First-principles data

| Compound | Space group | Theory | Result |
|---|---|---|---|
| Li2ZrN2 | P-3m1 | DFT (r2SCAN) | conventional cell volume 50.50 Å³; number of formula units Z 1 |
| orthorhombic CoHfSnO6 | P2_12_12 | r2SCAN+U+rVV10 | conventional cell volume (Z = 4) 396.4 Å³; volume per atom 11.01 Å³ |
| monoclinic ordered Al0.25In0.25Ga0.5P0.75As0.25 | Cm | MACE-MPA-0 (machine-learned potential) | conventional cell volume 365.8 Å³; number of atoms in the cell 16; volume per atom 22.86 Å³ |
| tetragonal Ba2SeH2 | I4/mmm | DFT (r2SCAN) | conventional cell volume 243.4 Å³; number of atoms in the cell 10 |
| tetragonal Pt5Rh3 | I4/mmm | PET-OMat-S (machine-learned potential) | conventional cell volume 240.1 Å³; number of formula units Z 2 |
| monoclinic MgCd2ZnO4 | C2/m | MACE-MPA-0 (machine-learned potential) | conventional cell volume 187.3 Å³; number of formula units Z 2; volume per atom 11.71 Å³ |
| trigonal Zr2C (dizirconium carbide) | P-3m1 | PET-MAD-S 1.6 (machine-learned potential) | conventional cell volume 53.62 Å³; number of atoms in the cell 3 |
| rhombohedral Ge3Bi2Te6 | R3m | rev-vdW-DF2 | conventional cell volume (hexagonal axes, Z = 3) 1013 Å³; volume per atom 30.69 Å³ |
| hexagonal BaTa3Zn5 | P-6m2 | DFT (r2SCAN) | conventional cell volume 1457 Å³; number of atoms in the cell 72; volume per atom 20.23 Å³ |
| Ta2W9Mo | P-3m1 | EAM (force field) | conventional cell volume 193.8 Å³; number of formula units Z 1; volume per atom 16.15 Å³ |
| hexagonal Be3N2 (beryllium nitride) | P6_3/mmc | hybrid DFT (HSE06) | conventional cell volume 67.20 Å³; number of formula units Z 2 |
| N-Nb2O5 | C2/m | PET-OMAD-S (machine-learned potential) | conventional cell volume (112 atoms) 1577 Å³ |
| tetragonal GeS2 (germanium(IV) sulfide) | P4_12_12 | DFT (r2SCAN) | conventional cell volume (12 atoms) 287.5 Å³ |
| tetragonal ordered Mg0.25Hg0.5Zn0.25Te | I-42m | DFT (r2SCAN) | conventional cell volume 531.4 Å³; number of atoms in the cell 16; volume per atom 33.21 Å³ |
| orthorhombic LaGaH | Cmcm | DFT (r2SCAN) | conventional cell volume (Z = 4) 231.4 Å³; volume per atom 19.28 Å³ |
| monoclinic Li3CePa2Se6 | C2/m | DFT (r2SCAN) | conventional cell volume (Z = 2) 580.8 Å³; volume per atom 24.20 Å³ |